Ti3Ni4As4 in I-42m was studied in r²SCAN, where its theoretical band gap E_g equals 0.90 eV. Within r²SCAN with spin–orbit coupling, holes in CaZnPb in P63mc (remark: The undoped crystal's own electrons and holes change the coefficient by 10 μV/K or more up to 10²⁰ per cm³ at 300 K, up to 10²⁰ at 600 K and up to 10²¹ at 900 K, and the second set's often at heavier doping and lower temperature too. Those values, of which some even have their sign reversed, hang on the overlap, and on giving electrons and holes the same relaxation time. r2SCAN can close a real gap. HSE06 gives these bands no gap) is found to have a Seebeck coefficient (1e+18 cm⁻³ doping, 300 K) of -30 μV K⁻¹, a Seebeck coefficient (1e+19 cm⁻³ doping, 300 K) of -30 μV K⁻¹, a Seebeck coefficient (1e+20 cm⁻³ doping, 300 K) of -29 μV K⁻¹ and a Seebeck coefficient (1e+21 cm⁻³ doping, 300 K) of 16 μV K⁻¹. L12 Ni3Ge was studied in r²SCAN, where its orientation-averaged linear CTE (1000 K) equals 13.4 ppm/K and its orientation-averaged linear CTE (1300 K) equals 13.5 ppm/K. Within r²SCAN, Zr2BSe in R-3m is found to have an enthalpy of formation of -1.20 eV per atom. Within r²SCAN with HSE06 band edges, O vacancy in MgHfMoO6 in P42nm (site 4c at 0.21 0.21 0.17) (remark: further charges may be stable) is found to have a (2+/+) double donor level above the valence band of 2.20 eV and a (2+/+) double donor level below the conduction band of 0.88 eV. MgTi3N4 in Cmmm was studied in r²SCAN, where its wavelength of the reflectance dip equals 610 nm and its reflectance R(λ_dip) equals 16 %. Within r²SCAN+rVV10, BiPtTiO6 in P312 is found to have an average volume per atom of 11.6 Å3/atom. Within DD-RSH-CAM, interstitial H in AgSnO(PO4) in C2/c (remark: further charges may be stable) is found to have a (+/-) transition level above the valence band of 4.56 eV and a (+/-) transition level below the conduction band of 0.54 eV. CaIr2Ga3 in Cmcm was studied in r²SCAN, where its G equals 47.3 GPa, its Young's modulus equals 123 GPa, its negative ratio of transverse to axial strain equals 0.31, its ρ_calc equals 9.81 g/cm^3, its bulk modulus (K) equals 100 GPa and its A^U equals 0.89. NaScNp2O8 in Cmmm was studied in r²SCAN, where its theoretical lowest direct bandgap equals 1.44 eV and its theoretical band gap including spin-orbit coupling equals 1.09 eV. Within r²SCAN+rVV10, Ga4GeSb2Te in I-42m is found to have a ρ_calc of 5.49 g/cm^3, a formation energy ΔE_cp relative to the most competing phases of 5 meV per atom and an E_coh per atom of 3.25 eV per atom. CuCd2GaTe4 in I-42m was studied in HSE, where its theoretical lowest direct bandgap equals 1.32 eV, its theoretical band gap including spin-orbit coupling equals 1.05 eV, its ρ_calc equals 5.74 g/cm^3 and its formation energy ΔE_cp relative to the most competing phases equals 21 meV per atom.